Within QSGW with the vertex, 2H-SnS2 (P-3m1) (on the r2SCAN+rVV10 structure) is found to have a computed bandgap energy of 2.71 eV. In experiments on SnS2 (P-3m1), the band gap is 2.2 eV (CdI2 type, berndtite).
Within optPBE-vdW, Mg2Sc3GaO8 (R-3m) is found to have a computed bandgap energy of 3.80 eV.
CaV2O5 (Cmcm) was studied in HSE, where its computed bandgap energy equals 3.57 eV.
Bi$_2$GeSe$_5$ (P$\bar{3}$m1) was studied in r²SCAN+rVV10, where its computed bandgap energy equals 0.00 eV.
Within HSE, TlV(SeO4)2 (C2/m) is found to have a computed bandgap energy of 3.14 eV.
ScSbSe$_3$ (R3m) was studied in HSE, where its computed bandgap energy equals 1.11 eV.
ferroelectric orthorhombic HfO$_2$ (ε_[001] = -1.5%, uniaxial) was studied in GGA-PBEsol, where its computed bandgap energy equals 4.39 eV. When unstrained HfO2 (amorphous) is measured, the band gap is 5.7 eV (electron energy loss spectroscopy).
Within HSE, GeSiS$_3$ (P2$_1$/c) is found to have a computed bandgap energy of 3.09 eV.
Within GGA-PBEsol, CoSrO$_6$I (P312) is found to have a computed bandgap energy of 1.29 eV.
Within HSE, α-TeO$_2$ (P4$_1$2$_1$2) is found to have a computed bandgap energy of 4.15 eV. Experimentally, TeO2 (P41212) has an optical gap of 3.75 eV (α).
Within r²SCAN, Sr2AgZn (P21/m) is found to have a computed bandgap energy of 0.00 eV.
Ra2LaBiO6 (C2/m) was studied in v2-sregTM, where its computed bandgap energy equals 2.42 eV.